First-principles data

- orthorhombic LaCoO$_2$S (Pmm2, No. 25): CHGNet 0.3.0 (machine-learned potential) (remark: doubtful: it relaxed to a cell whose proportions differ from the given one's by over 8%) cell volume V (Z = 1) 80.60 Å³